{"formula": "Hg3ZnS4", "sg": "P-43m", "xc": "G0W0 with the Wannier-Mott model (from r2SCAN)", "remark": "with the binding by the Wannier-Mott model", "computed E_g^opt (G0W0+BSE) [eV]": 0.92, "lowest zero-momentum exciton energy E_X (G0W0/BSE) [eV]": 0.92}
{"formula": "kyanite (Al2SiO5)", "sg": "P-1", "xc": "G0W0 with the Bethe-Salpeter equation (from r2SCAN)", "remark": "estimated for the indirect exciton, with the direct one at 8.81 eV", "computed E_g^opt (G0W0+BSE) [eV]": 8.68, "measured": "band gap 9.4 eV (kyanite, 300 K, normal-incidence specular reflectance)"}